Task: estimate the r2SCAN+rVV10 result for HgMo₂Te₄ in P3̄m1, no. 164.
Answer: unit-cell volume 365.1 Å³, number of formula units Z 2 and volume per atom 26.08 Å³

Q: What does GGA-PBE give for Rb2MnVCl6 in Fm-3m?
A: The unit-cell volume is 1022 Å³ and the number of atoms in the cell is 40.

Task: estimate the GGA-PBEsol result for MnFe₈Co₃Ni₄ in P4mm, no. 99 (remark: doubtful).
Answer: unit-cell volume (16 atoms) 170.4 Å³ and volume per atom 10.65 Å³

Q: What does r²SCAN give for Sr₂CaPbTe₄ in P2/m, no. 10?
A: The unit-cell volume is 286.6 Å³, the number of atoms in the cell is 8 and the volume per atom is 35.82 Å³.

Task: estimate the GGA-PBEsol result for Ge₂Sb₃O₁₀ in C2/m, no. 12.
Answer: unit-cell volume 361.2 Å³ and number of atoms in the cell 30

Q: What does r²SCAN give for Ti6Pt7Al16 in Fm-3m?
A: The unit-cell volume (116 atoms) is 1798 Å³.

Q: What does PET-OMat-S (machine-learned potential) give for CrWN2 in P-6m2 (remark: not the ground state)?
A: The unit-cell volume (4 atoms) is 38.27 Å³.

Q: What does PET-OMat-S (machine-learned potential) give for AgNi in Cmmm, no. 65?
A: The unit-cell volume (Z = 8) is 227.3 Å³.

Q: What does GGA-PBE give for Sr₂MnPtO₆ in Fm3̄m, no. 225?
A: The unit-cell volume is 486.0 Å³ and the number of atoms in the cell is 40.

Task: estimate the r²SCAN result for Sr₂Ca₂Ru₅Os₃As₈ in P2, no. 3.
Answer: unit-cell volume 381.8 Å³ and number of atoms in the cell 20

Q: What does r²SCAN give for Mg₆Y₃ScCo₄ in Cm, no. 8?
A: The unit-cell volume is 586.1 Å³, the number of formula units Z is 2 and the volume per atom is 20.93 Å³.

Q: What does MS1 give for Nb₇Cr in Cmmm, no. 65?
A: The unit-cell volume is 272.3 Å³ and the number of atoms in the cell is 16.

Q: What does GGA-PBEsol give for Sc2InAl2N5 in Imm2?
A: The unit-cell volume (20 atoms) is 207.6 Å³ and the volume per atom is 10.38 Å³.

Task: estimate the GGA-PBEsol result for Ta₂Rh₂In in I4/mmm, no. 139.
Answer: unit-cell volume (10 atoms) 165.9 Å³

Task: estimate the r²SCAN result for SrAg₂Tl in Fm3̄m, no. 225.
Answer: unit-cell volume (16 atoms) 394.2 Å³

Q: What does r²SCAN give for Ca₂Pd₃Au₉ in C222, no. 21?
A: The unit-cell volume (28 atoms) is 525.6 Å³.

Q: What does PET-OMat-S (machine-learned potential) give for Ca₂Rh₃Zn in R3̄m, no. 166?
A: The unit-cell volume (hexagonal axes, Z = 3) is 327.2 Å³.

Q: What does r²SCAN give for yttrium indium oxide in R3̄c, no. 167?
A: The unit-cell volume (hexagonal axes, 30 atoms) is 396.6 Å³ and the volume per atom is 13.22 Å³.

Task: estimate the GGA-PBEsol result for Sr₂Ni₅PdSn in Cm, no. 8.
Answer: unit-cell volume (18 atoms) 305.8 Å³

Q: What does r²SCAN give for V₆CrMn₂ in C2/m, no. 12?
A: The unit-cell volume is 231.3 Å³, the number of formula units Z is 2 and the volume per atom is 12.85 Å³.

Task: estimate the r2SCAN+U result for CoPt₃O₆ in Cmmm, no. 65.
Answer: unit-cell volume (20 atoms) 223.6 Å³

Task: estimate the r²SCAN result for Mg₆IrV₁₁O₃₆ in Cm, no. 8.
Answer: unit-cell volume 1212 Å³, number of formula units Z 2 and volume per atom 11.22 Å³

Q: What does PW91 give for NiCuAl in I4mm, no. 107?
A: The unit-cell volume (Z = 2) is 73.19 Å³ and the volume per atom is 12.20 Å³.

Task: estimate the r²SCAN result for TaPd8Zn2 in C2/m.
Answer: unit-cell volume (Z = 2) 325.4 Å³ and volume per atom 14.79 Å³